Calculated properties

Formula; Symmetry; Functional; Remark; Result
BeBr2; Ibam; AM05; it relaxed far from the starting structure; "unit cell volume 812.4 Å³; number of formula units Z 4"
lanthanum disulphide (LaS2); Immm, #71; DFT (PBEsol); -; "volume of the unit cell (Z = 4) 305.0 Å³; volume per atom 25.41 Å³"
HfZr3S8; Cmmm, #65; DFT (PBEsol); -; "unit cell volume 466.7 Å³; number of formula units Z 2"
BaMgPO4F; C2/c, #15; HSE06 hybrid DFT; -; unit-cell volume (Z = 4) 429.1 Å³
Ba2HgAl2O6; R-3m, #166; DFT (PBEsol); -; unit-cell volume (hexagonal axes, Z = 3) 543.3 Å³
argentic oxide (AgO); P42/mmc, #131; r2SCAN meta-GGA; -; "conventional cell volume (4 atoms) 58.08 Å³; volume per atom 14.52 Å³"
rubidium-intercalated graphite (RbC8); -; DFT (PBE); -; volume of the unit cell (Z = 8) 969.4 Å³
NbMoO4; P2/c, #13; r2SCAN+U; -; "cell volume V 142.1 Å³; number of formula units Z 2; volume per atom 11.84 Å³"
MnCo3Al2; P4/mmm, #123; r2SCAN meta-GGA; -; "unit-cell volume 69.00 Å³; number of atoms in the cell 6"
YSc3CNS2; C2/m, #12; r2SCAN meta-GGA; -; "unit cell volume (32 atoms) 503.5 Å³; volume per atom 15.73 Å³"
Y2ZrP3; I4/mmm; DFT (PBEsol); -; "cell volume V 245.0 Å³; number of formula units Z 2"
Tl3OI; R-3, #148; r2SCAN+rVV10; -; cell volume V (hexagonal axes, 30 atoms) 912.6 Å³
La2NCl3; Ibam, #72; PET-MAD-S 1.6 (machine-learned potential); -; volume of the unit cell (Z = 4) 588.2 Å³
Li2O; P63mc; DFT (PBE); -; "unit cell volume (18 atoms) 149.6 Å³; volume per atom 8.310 Å³"
Mg2ZnCdTe4; Pm, #6; AM05; -; "cell volume 266.5 Å³; number of formula units Z 1; volume per atom 33.31 Å³"
Ta2AsP; Imm2, #44; DFT (PBEsol); -; "unit-cell volume 130.0 Å³; number of atoms in the cell 8"